DFT-PBEsol run on La1 O8 Si2 Ta1 (I-4m2) finished: cell volume V (24 atoms) = 282.1 Å³
revPBE0 run on beryllium mercury cadmium telluride BeHgCdTe3 (Imm2) finished: conventional cell volume (Z = 2) = 373.6 Å³
optB88-vdW run on orthorhombic BaF2 (Pnma) finished: unit cell volume = 216.3 Å³, number of atoms in the cell = 12, volume per atom = 18.02 Å³
DFT-r2SCAN run on barium neptunium niobium oxide Ba2NpNbO6 (C2/m) finished: cell volume V (Z = 2) = 314.8 Å³
rev-vdW-DF2 run on Mo2 Se4 Te2 W1 (P3m1) finished: conventional cell volume (9 atoms) = 204.5 Å³
DFT-PBEsol run on Pb4 S1 Se2 Te1 (Cm) finished: cell volume V = 461.6 Å³, number of formula units Z = 2
DFT-r2SCAN run on gallium aluminum oxide GaAl5O9 (P-3) finished: unit-cell volume (30 atoms) = 260.7 Å³
DFT-r2SCAN run on SrCu4Ga2 (I4/mcm) finished: unit cell volume (28 atoms) = 452.8 Å³
DFT-PBE run on magnesium zirconium oxide Mg2Zr5O12 (P-1) finished: cell volume (Z = 1) = 227.4 Å³
DFT-r2SCAN run on tin oxide SnO2 (P42/nmc) finished: unit-cell volume = 68.38 Å³, number of formula units Z = 2
DFT-PBE run on intermetallic AuNi2Sn (Ama2) finished: conventional cell volume = 247.4 Å³, number of formula units Z = 4
DFT-PBEsol run on lanthanum vanadium oxide LaVO3 (R-3c) finished: volume of the unit cell (hexagonal axes, Z = 6) = 345.9 Å³, volume per atom = 11.53 Å³
DFT-HSE06 run on intermetallic MoRu2 (P-6m2) finished: volume of the conventional unit cell (Z = 2) = 83.39 Å³, volume per atom = 13.90 Å³
r2SCAN+rVV10 run on Ge1 Sb2 Sn1 (R-3m) finished: unit-cell volume (hexagonal axes) = 312.5 Å³, number of formula units Z = 3
GFN1-xTB (tight binding) run on hexagonal BN finished: conventional cell volume = 37.29 Å³, number of formula units Z = 2
r2SCAN+U run on Sr6Y3Cu8FeO22 (P2/m) finished: unit cell volume (40 atoms) = 491.2 Å³, volume per atom = 12.28 Å³
PET-MAD-S 1.6 (machine-learned potential) run on strontium lutetium silver selenide SrLuAgSe3 (C2/m) finished: volume of the conventional unit cell = 614.2 Å³, number of atoms in the cell = 24
MACE-MPA-0 (machine-learned potential) run on indium copper selenide InCu3Se2 (C2/m) finished: cell volume (24 atoms) = 476.9 Å³
MS2 run on cadmium lead sulfide CdPbS2 (P-4m2) finished: unit cell volume = 120.7 Å³, number of atoms in the cell = 4, volume per atom = 30.17 Å³
PET-OMAD-S (machine-learned potential) run on As1 Nb1 P1 Ta1 (Imm2) finished: volume of the unit cell (8 atoms) = 130.4 Å³, volume per atom = 16.30 Å³
EAM (force field) run on intermetallic FeCoPt (P63/mmc) finished: volume of the unit cell (Z = 2) = 71.05 Å³, volume per atom = 11.84 Å³
DFT-r2SCAN run on intermetallic Ti2NbSn (Cmcm) finished: conventional cell volume (16 atoms) = 287.7 Å³
r2SCAN+rVV10 run on silver bismuth iodide AgBiI4 (Imma) finished: unit cell volume = 912.2 Å³, number of formula units Z = 4
RPBE run on CuAu-ordered GaP0.5As0.5 finished: unit cell volume (4 atoms) = 93.69 Å³
r2SCAN+U run on sodium gadolinium titanium oxide NaGdTi2O6 (Pmn21) finished: cell volume V (Z = 2) = 222.8 Å³
PET-MAD-S 1.6 (machine-learned potential) run on As1 Ga5 N2 P1 Sb1 (Cm) finished: volume of the unit cell (Z = 2) = 359.4 Å³, volume per atom = 17.97 Å³
DFT-r2SCAN run on intermetallic CaNiGa2 (Cmcm) finished: cell volume = 287.4 Å³, number of formula units Z = 4
DFT-PBEsol run on intermetallic YNi4GaAl2 (R-3m) finished: unit-cell volume (hexagonal axes, 24 atoms) = 338.7 Å³
DFT-r2SCAN run on ScSbTe3 (Pnma) finished: unit cell volume = 673.9 Å³, number of formula units Z = 4
DFT-PBEsol run on cadmium lead tin sulfide CdPb3Sn2S6 (Pm) finished: unit-cell volume (Z = 1) = 290.0 Å³
rVV10 run on As2Se3 (C2/m) finished: volume of the unit cell = 501.1 Å³, number of atoms in the cell = 20, volume per atom = 25.06 Å³
r2SCAN+rVV10 run on mercury antimonide HgSb2 (P-3m1) finished: unit-cell volume (Z = 1) = 85.65 Å³